Within optPBE-vdW, ZrIrCuIn in F4̄3m is found to have an elastic constant C44 of 62.48 GPa, a νH of 0.387, a polycrystalline longitudinal elastic wave velocity vl of 4.234 km s⁻¹, a polycrystalline transverse sound velocity of 1.819 km s⁻¹ and a Debye characteristic temperature from elastic data of 235.9 K.
Within MACE-MPA-0 (machine-learned potential), Mg₃BN₃ in P4/mmm is found to have an elastic constant C44 of 33.63 GPa and a νH of 0.269.
Ta₃Cu in P4/mmm was studied in EAM (force field), where its elastic constant C44 equals 77.31 GPa, its νH equals 0.340, its polycrystalline longitudinal elastic wave velocity vl equals 3.707 km s⁻¹, its polycrystalline transverse sound velocity equals 1.825 km s⁻¹ and its Debye characteristic temperature from elastic data equals 239.7 K.
ordered Cd₀.₂₅Hg₀.₅Zn₀.₂₅Te in P4̄m2 was studied in PET-MAD-S 1.6+D3(BJ) (machine-learned potential), where its elastic constant C44 equals 21.20 GPa, its νH equals 0.348, its polycrystalline longitudinal elastic wave velocity vl equals 3.031 km s⁻¹, its polycrystalline transverse sound velocity equals 1.463 km s⁻¹ and its Debye characteristic temperature from elastic data equals 152.8 K.